Calculated properties

- MAX-phase Hf2AlC: r²SCAN frequency of the lowest Γ-point optical mode (negative values denote imaginary frequencies) 54.37 1/cm
- Ge13C (I-4m2): PET-OMat-S (machine-learned potential) frequency of the lowest Γ-point optical mode (negative values denote imaginary frequencies) 47.68 1/cm
- monoclinic Li2CaThTe4 (P2/m): PET-OMat-S (machine-learned potential) frequency of the lowest Γ-point optical mode (negative values denote imaginary frequencies) 44.71 1/cm
- trigonal Hf3ZrIn2C2 (P3m1): MACE-MPA-0 (machine-learned potential) frequency of the lowest Γ-point optical mode (negative values denote imaginary frequencies) 49.33 1/cm
- GaPSe4 (P-42c), at 0.5 GPa: PET-OMat-S+D3(BJ) (machine-learned potential) frequency of the lowest Γ-point optical mode (negative values denote imaginary frequencies) 57.86 1/cm
- Cs2SrOsO6 (Fm-3m), on the lattice of Rb2SrOsO6: GGA-PBEsol frequency of the lowest Γ-point optical mode (negative values denote imaginary frequencies) 89.00 1/cm, refractive index difference ne − no 0.000
- cubic Cs2KAlH6 (Fm-3m): LDA frequency of the lowest Γ-point optical mode (negative values denote imaginary frequencies) 71.95 1/cm, mean electronic dielectric constant ε∞ 3.845, long-wavelength index of refraction (isotropic average) 1.961, refractive index difference ne − no 0.000
- cubic ZrCuGa (F-43m): vdW-DF-cx frequency of the lowest Γ-point optical mode (negative values denote imaginary frequencies) 195.2 1/cm
- rhombohedral CsRb2Na3Bi2 (R-3m): MACE-MPA-0 (machine-learned potential) frequency of the lowest Γ-point optical mode (negative values denote imaginary frequencies) 23.12 1/cm
- cubic ZrNiCuAl (F-43m): MACE-MPA-0 (machine-learned potential) frequency of the lowest Γ-point optical mode (negative values denote imaginary frequencies) 120.6 1/cm
- cubic V2MoFe (Fm-3m): vdW-DF frequency of the lowest Γ-point optical mode (negative values denote imaginary frequencies) 223.1 1/cm
- tetragonal Ag2CuSbTe4 (I-42m), +2% uniaxial strain along [100]: LDA frequency of the lowest Γ-point optical mode (negative values denote imaginary frequencies) 38.69 1/cm
- MgAuZn2 (I4/mmm), on the lattice of MgPdZn2: GGA-PBEsol frequency of the lowest Γ-point optical mode (negative values denote imaginary frequencies) 112.7 1/cm
- CsHO (Cmc21): MACE-MPA-0 (machine-learned potential) frequency of the lowest Γ-point optical mode (negative values denote imaginary frequencies) 48.56 1/cm
- Be2Ge2P3Sb (C2): r²SCAN frequency of the lowest Γ-point optical mode (negative values denote imaginary frequencies) 114.2 1/cm
- trigonal Mn2NiPt9 (P-3m1), +2.4% biaxial strain in the (0001) plane: GGA-PBEsol frequency of the lowest Γ-point optical mode (negative values denote imaginary frequencies) 75.58 1/cm